crystal; space group; system; method; remark; result
TaInBa2S6; No. 14; -; r2SCAN+rVV10; -; "nearest neighbours (Ta–S) 2.44 Å; nearest neighbours (In–S) 2.60 Å; nearest neighbours (Ba–S) 3.11 Å"
LaSr2O3; No. 194; -; DFT (r2SCAN); -; volume 17.3 Å³/atom
BeAs2; No. 15; vacancy on the As sublattice (VAs), Wyckoff 4e, x = 0, y = 0.07, z = 0.25; hybrid DFT (HSE06); further charges may be stable; "transition level above valence band (+1/0) 0.40 eV; transition level below conduction band (+1/0) 0.61 eV"
TlSbTe2(0001) [R-3m] on top of Si(111) [Fd-3m]; -; -; r2SCAN+rVV10 with HSE06 band edges; -; valence offset (film less substrate) 0.00 eV
Ti7In; Fm-3m; -; DFT (PBEsol); -; bulk modulus 117 GPa
GaAs; -; F interstitial migration, q = -1; RPA+ on r2SCAN's orbitals; not checked against measurements; migration barrier (in all three dimensions) 1.07 eV
Os2TaAl; Fm-3m; gap: HSE06, wavelength: 365, period: 100, width: 30, height: 200; Meep, on r2SCAN; a lower bound; wire-grid extinction ratio at 365 nm 65.8 dB
CuK4RbSb2; No. 166; -; PET-MAD-S 1.6 (machine-learned potential); without LO-TO splitting; highest zone-center phonon frequency 240 cm-1
Ga2Sr3O6; No. 167; -; hybrid DFT (HSE06); -; formation energy -2.39 eV/atom
C6H4N2O6; No. 14; -; hybrid DFT (HSE06); -; "calculated least direct gap 3.22 eV; calculated band gap with spin-orbit coupling 3.22 eV"
ordered In0.5Al0.5Cl3; No. 5; uniaxial strain ε = +1.5% along [100]; HSE06+D3; -; "longest distance from Al to its first shell of neighbours 2.337 Å; mean transverse strain -0.377 %"
C18H26N2O20Yb2; No. 2; -; r2SCAN+rVV10; -; "energy above hull 115 meV/atom; cohesive energy 4.90 eV/atom; density 2.39 g/cm³; formation energy with spin-orbit coupling -0.921 eV/atom"